{"formula": "SrPt5", "sg": "P6/mmm", "xc": "r²SCAN", "states at Fermi level with spin-orbit coupling [per eV per atom]": 0.50}
{"formula": "K2PbSnBr6", "sg": "R3", "xc": "r2SCAN shifted to the HSE06 gap + SOC", "refractive index at long wavelengths": 2.10, "electronic permittivity": 4.43, "refractive index at 589 nm": 2.37, "birefringence at long wavelengths": 0.027, "birefringence at 589 nm": 0.045, "onset of direct absorption at 1 per μm [eV]": 1.93}
{"formula": "TiGeSe6", "sg": "C2/m", "xc": "r2SCAN+rVV10", "energy above hull [meV/atom]": 73, "cohesive energy [eV/atom]": 3.68, "density [g/cm³]": 5.25}
{"formula": "TaNi4Pd", "sg": "F-43m", "xc": "r²SCAN", "states at the Fermi level [per eV per atom]": 0.52}
{"formula": "NaTiSbO5", "sg": "C2/c", "xc": "HSE", "calculated least direct gap [eV]": 4.55, "calculated band gap with spin-orbit coupling [eV]": 4.52, "calculated least direct gap with spin-orbit coupling [eV]": 4.55}
{"formula": "Ca2NbVO6", "sg": "P-1", "xc": "r2SCAN+U", "mean Bader basin volume (Ca) [Å³]": 11.8, "mean Bader basin volume (Nb) [Å³]": 8.7, "mean Bader basin volume (V) [Å³]": 7.7, "mean Bader basin volume (O) [Å³]": 12.9}
{"formula": "Cu3Re2O10", "sg": "P-1", "xc": "r2SCAN+U+rVV10", "gain of the lowest order found, collinear or not, over the try's own [meV per magnetic atom]": 0.5, "gain of a non-collinear order with the crystal held [meV per magnetic atom]": 0.0, "gain of a non-collinear order over the lowest collinear one [meV per magnetic atom]": 0.0, "gain of a non-coplanar order over the lowest flat or collinear one [meV per magnetic atom]": 0.0, "lead of the lowest order, collinear or not, over parallel spins [meV per magnetic atom]": 23, "magnetisation with spins free to turn [T]": 0.00}
{"formula": "glassy 71.8SiO2-18.6Ta2O5-9.6Sc2O3 (mol%)", "xc": "r²SCAN", "remark": "a learned potential made the glass", "formation energy [eV/atom]": -3.012}